{"compound": "Sr6Cr9O2S22", "space_group": "R-3", "system": "at 300 K", "method": "r2SCAN", "third-order force as a percentage of the second-order force for classical thermal displacements": 19, "percentage of the inverse lifetime of heat-carrying phonons due to four-phonon collisions": 11, "percent of lattice heat conduction due to interband phonon tunneling": 27}
{"compound": "Mg2VF6", "space_group": "P42/mnm", "system": "at 300 K", "method": "r2SCAN+U", "third-order force as a percentage of the second-order force for classical thermal displacements": 19, "percentage of the inverse lifetime of heat-carrying phonons due to four-phonon collisions": 8, "percent of lattice heat conduction due to interband phonon tunneling": 5}